| compound | space group | functional | result | experiment |
|---|---|---|---|---|
| Ti | Ibam | r2SCAN | energy above the hull (EAH) 12 meV/atom; cohesive energy 4.68 eV per atom; DOS at EF 1.00 per eV per atom; γ_band 2.35 mJ/(mol K²); D_calc 4.60 g/cm^3 | Ti (P63/mmc): cohesive energy = 469.9 kJ/mol, density = 4.5 g/cm³ (wire); Ti (hcp, P63/mmc): Sommerfeld coefficient = 3.32 mJ/(mol K²) |
| Mg2BiYO6 | R3 | r2SCAN | isochoric heat capacity CV at T = 50 K 22 J/(mol K); isochoric heat capacity CV at T = 100 K 69 J/(mol K); isochoric heat capacity CV at T = 200 K 152 J/(mol K); isochoric heat capacity CV at T = 298 K 194 J/(mol K); isochoric heat capacity CV at T = 600 K 233 J/(mol K); isochoric heat capacity CV at T = 1000 K 243 J/(mol K) | - |
| RhY4SeS2 | P2/m | r2SCAN | energy above the hull (EAH) 52 meV/atom; cohesive energy 5.61 eV per atom; DOS at EF 0.61 per eV per atom; γ_band 11.52 mJ/(mol K²); D_calc 5.50 g/cm^3 | - |
| ScMn2Se3 | C2/m | r2SCAN | energy above the hull (EAH) 78 meV/atom; cohesive energy 4.23 eV per atom; DOS at EF 0.18 per eV per atom; γ_band 2.58 mJ/(mol K²); D_calc 5.38 g/cm^3 | - |
| CuPdBa2 | P2_1/m | r2SCAN | energy above the hull (EAH) 37 meV/atom; cohesive energy 3.32 eV per atom; DOS at EF 0.66 per eV per atom; γ_band 6.20 mJ/(mol K²); D_calc 5.83 g/cm^3 | - |
| CuGd2O4 | I4/mmm | PBEsol+DMFT | Sommerfeld coefficient γ 3.423 mJ/(mol K²) | - |
| Ag3Hf | P4/nmm | r2SCAN | energy above the hull (EAH) 36 meV/atom; cohesive energy 3.76 eV per atom; DOS at EF 0.39 per eV per atom; γ_band 3.64 mJ/(mol K²); D_calc 11.23 g/cm^3; ΔEf with SOC -0.019 eV per atom | - |
| TiRhCuAl | F-43m | r2SCAN | energy above the hull (EAH) 37 meV/atom; cohesive energy 5.07 eV per atom; DOS at EF 0.75 per eV per atom; γ_band 7.04 mJ/(mol K²); D_calc 7.25 g/cm^3 | - |
| CdAlSbSe | R3m | r2SCAN+rVV10 | phonon entropy Sph(50 K) 26.8 J/(mol K); phonon entropy Sph(100 K) 62.4 J/(mol K); phonon entropy Sph(200 K) 115.2 J/(mol K); phonon entropy Sph(298 K) 151.2 J/(mol K); phonon entropy Sph(600 K) 218.4 J/(mol K); phonon entropy Sph(1000 K) 268.8 J/(mol K) | - |
| Ti2CoAl | R3m | PBEsol+DMFT | Sommerfeld coefficient γ 8.332 mJ/(mol K²) | - |
| Bi2Ba | C2/m | r2SCAN+rVV10 | energy above the hull (EAH) 87 meV/atom; cohesive energy 3.17 eV per atom; DOS at EF 0.47 per eV per atom; γ_band 3.33 mJ/(mol K²); D_calc 7.86 g/cm^3; ΔEf with SOC -0.739 eV per atom | - |
| Hf4C2SbTe | P-6m2 | r2SCAN | energy above the hull (EAH) 39 meV/atom; cohesive energy 6.57 eV per atom; DOS at EF 0.30 per eV per atom; γ_band 5.68 mJ/(mol K²); D_calc 11.74 g/cm^3; ΔEf with SOC -0.879 eV per atom | - |